First-principles data

Q: What does r²SCAN+rVV10 with HSE06 band edges give for NaBr(110) (Fm-3m) deposited on Sr2NI(10-14) (R-3m), coincidence cell 2?
A: The valence band offset Ev(NaBr) − Ev(Sr2NI) is -2.57 eV and the conduction band offset Ec(NaBr) − Ec(Sr2NI) is -0.0288 eV.

Q: What does r²SCAN+rVV10 with HSE06 band edges give for SrO(100) (Fm-3m) deposited on LaN(100) (Fm-3m)?
A: The valence band offset Ev(SrO) − Ev(LaN) is -2.49 eV and the conduction band offset Ec(SrO) − Ec(LaN) is 1.64 eV.

Task: estimate the r²SCAN+rVV10 with HSE06 band edges result for Cmcm Ta3N5(001) on R-3m GeSb2Te4(0001).
Answer: valence band offset Ev(Ta3N5) − Ev(GeSb2Te4) -0.42 eV

Q: What does r²SCAN+rVV10 with HSE06 band edges give for F-43m CdS(100) on Fd-3m ZnGa2O4(100), fit 2?
A: The valence band offset Ev(CdS) − Ev(ZnGa2O4) is 2.25 eV and the conduction band offset Ec(CdS) − Ec(ZnGa2O4) is -0.0615 eV.

Q: What does r²SCAN+rVV10 with HSE06 band edges give for P-4m2 AlInAs2(100) [zincblende (110)] on P63/mmc K3Bi(0001)?
A: The valence band offset Ev(AlInAs2) − Ev(K3Bi) is -1.24 eV and the conduction band offset Ec(AlInAs2) − Ec(K3Bi) is -0.0112 eV.

Task: estimate the r²SCAN+rVV10 with HSE06 band edges result for ZnTe(110) (F-43m) deposited on Ta3N5(001) (Cmcm).
Answer: valence band offset Ev(ZnTe) − Ev(Ta3N5) 0.25 eV and conduction band offset Ec(ZnTe) − Ec(Ta3N5) 0.05 eV

Q: What does r²SCAN+rVV10 with HSE06 band edges give for TbPO4(100) (I41/amd) deposited on ZrO2(111) (Fm-3m) (remark: 4f levels left out)?
A: The valence band offset Ev(TbPO4) − Ev(ZrO2) is -0.428 eV and the conduction band offset Ec(TbPO4) − Ec(ZrO2) is 2.49 eV.

Q: What does r²SCAN+rVV10 with HSE06 band edges give for ZnAl2S4(100) (Fd-3m) deposited on TaON(100) (P21/c)?
A: The valence band offset Ev(ZnAl2S4) − Ev(TaON) is 0.658 eV and the conduction band offset Ec(ZnAl2S4) − Ec(TaON) is 0.993 eV.